Simulation summary

Within r2SCAN+rVV10 with HSE06 band edges, a vertical phosphorene/BiOBr heterostructure of monolayers (remark: this method failed a lab check: barrier for holes) is found to have a hole barrier from the lower sheet into the upper of -2.533 eV.
Within r2SCAN+rVV10 with HSE06 band edges, a vertical ZrSeS/WSSe heterostructure of monolayers (remark: this method failed a lab check: barrier for holes) is found to have a hole barrier from the lower sheet into the upper of 0.988 eV.
a vertical SnS/MoSSe heterostructure of monolayers was studied in r2SCAN+rVV10 with HSE06 band edges (remark: this method failed a lab check: barrier for holes), where its hole barrier from the lower sheet into the upper equals -0.422 eV.
a vertical ZrSe₂/MoSe₂ heterostructure of monolayers was studied in r2SCAN+rVV10 with HSE06 band edges (remark: this method failed a lab check: barrier for holes), where its hole barrier from the lower sheet into the upper equals 0.334 eV.
Within r2SCAN+rVV10 with HSE06 band edges, a vertical InSe/CdI₂ heterostructure of monolayers (remark: this method failed a lab check: barrier for holes) is found to have a hole barrier from the lower sheet into the upper of -0.211 eV.
a vertical CdPSe₃/ZrNI heterostructure of monolayers was studied in r2SCAN+rVV10 with HSE06 band edges (remark: this method failed a lab check: barrier for holes), where its hole barrier from the lower sheet into the upper equals 0.856 eV.